Simulation summary

Within r2SCAN, Cr3Si-type Mo3Al is found to have a magnetic moment of 0.00 μB/formula unit. Within r2SCAN, Gd2Ru6BC [Fm-3m] is found to have a magnetic moment of 14.05 μB/formula unit. Within r2SCAN+D3(BJ), Ti3VS3Se5 [P3m1] (remark: another spin order may be lower) is found to have a magnetic moment of 1.06 μB/formula unit. Within r2SCAN+D4, Lu2OSI2 [P21/m] is found to have a magnetic moment of 0.00 μB/formula unit. Pb4SeS3 [Pm-3m] was studied in r2SCAN+rVV10, where its magnetic moment equals 0.00 μB/formula unit. Tl5Te3 [I4/mcm] was studied in PBE, where its magnetic moment equals 0.00 μB/formula unit. Within r2SCAN+rVV10, Ca2SiO4 [Imma] is found to have a magnetic moment of 0.00 μB/formula unit. Ag2HgSnTeS3 [Cm] was studied in HSE06+D3, where its magnetic moment equals 0.00 μB/formula unit.